Calculated properties

crystal  symmetry  method  average spin moment m_s per Co site including the moments it induces [μB]
CoSeO4·H2O  C2/c  r2SCAN+U  3